Calculated properties

[r²SCAN, harmonic] Cd6MnO8 (Fm-3m): high-to-low edge ratio of the lowest-lying vibrational band gap at the r2SCAN level (1 if no gap opens) = 1, DFT-r2SCAN zero point energy = 50.9 meV per atom, DFT (r2SCAN) vibrational entropy at T = 298 K = 374 J/(mol K)
[DFT-r2SCAN] SrTiAsF (P4/nmm): energy above hull (E_hull) = 42 meV per atom, crystal binding energy relative to isolated atoms = 4.83 eV atom⁻¹, density of states at the Fermi level = 0.21 per eV per atom, γ_bare = 1.96 mJ/(mol K²), ρ_calc = 4.80 g/cm³
[PBEsol+DMFT] Fe (Fm-3m), +1.5% uniaxial strain along [111], other dimensions held: γ_el = 7.749 mJ/(mol K²); vs measured: unstrained Fe (α, Im-3m): Sommerfeld coefficient = 4.98 mJ/(mol K²) (low-temperature specific heat)
[PBEsol+DMFT] RhCu2Al4 (I4/mmm): γ_el = 4.725 mJ/(mol K²)